DFT results

When Si: silicon with 3 C, 1 O and 1 H added, in charge state −1, structure 7e0282 is calculated with PBEsol, the energy from the start is -2.49 eV.
When Ge: the Ge(001) surface with 3 O and 2 H added, structure cc2a71 is calculated with DFT-r2SCAN, the energy from the start is -3.24 eV.
We ran PBEsol on BN: monolayer hexagonal BN with 2 B and 2 O added, and 1 N removed, structure 2c36cf and found that its energy from the start is 1.38 eV.
We ran PBEsol on HfO2: polar orthorhombic HfO2 with 1 C and 3 Si added, and 3 Hf removed, structure 9a39f1 and found that its energy from the start is -0.24 eV.
When SiC: 4H-SiC with 3 Cl and 1 Si added, in charge state +2, structure 9741c1 is calculated with DFT-r2SCAN, the energy from the start is -4.69 eV.
We ran PBEsol on GaN: GaN with 1 C, 1 O and 1 H added, and 2 Ga and 1 N removed, structure a5344d and found that its energy from the start is 0.08 eV.
We ran PBEsol on AlN: AlN with 1 B, 1 Sc and 1 H added, and 2 Al removed, in charge state −1, structure a3e6dd and found that its energy from the start is -1.40 eV.
When SiO2: α-quartz with 2 H added, in charge state +2, structure 267abf is calculated with DFT-r2SCAN, the energy from the start is -0.89 eV.
We ran PBEsol on In2O3: In2O3 with 1 N and 2 H added, in charge state −1, structure dc6a01 and found that its energy from the start is -3.83 eV.
When InP: the InP(110) surface with 2 O, 1 Si and 2 H added, structure f26835 is calculated with DFT-r2SCAN, the energy from the start is -0.80 eV.
When TiN: the TiN(001) surface with 1 Cl, 1 O and 1 Ti added, structure 81bd7a is calculated with DFT-r2SCAN, the energy from the start is -0.45 eV.